Calculated properties

crystal & space group & theory & result \\
\hline
CeNi$_{2}$Si$_{2}$ & I4/mmm, tetragonal & r²SCAN & G 72.0 GPa; Young's modulus 184 GPa; ν 0.28; calculated density 6.78 g/cc; bulk modulus (K) 137 GPa; Ranganathan–Ostoja-Starzewski anisotropy index 0.10 \\
La$_{8}$PdAu$_{2}$ & C2/m, monoclinic & r²SCAN & spectral width of the hyperbolic regime 0.00 eV; mean interband ε″ (800–2500 nm) 52 \\